Calculated properties

Crystal & Space group & Functional & Result \\
\hline
wurtzite AlSb & P6_3mc, no. 186 & PET-OMat-S (machine-learned potential) & unit cell volume (4 atoms) 120.9 Å³ \\
ScSbSe2Te & P2/m, no. 10 & LDA & unit cell volume 265.5 Å³; number of atoms in the cell 10; volume per atom 26.55 Å³ \\
CuTe2O4I & Pca2_1, no. 29 & r2SCAN+rVV10 & cell volume V (Z = 4) 591.4 Å³ \\
Be2RuPt & P4/mmm & r2SCAN+rVV10 & volume of the unit cell (4 atoms) 43.40 Å³ \\
BaPtIn6 & P4/mmm, no. 123 & r²SCAN & cell volume 212.0 Å³; number of atoms in the cell 8 \\
BeTe & F-43m & SCAN+rVV10 & unit-cell volume 178.5 Å³; number of formula units Z 4; volume per atom 22.32 Å³ \\
BAs & P-6m2, no. 187 & rev-vdW-DF2 & unit cell volume (Z = 2) 73.32 Å³ \\
SrSiF6 & R-3m, no. 166 & r²SCAN & cell volume V (hexagonal axes, Z = 3) 279.4 Å³ \\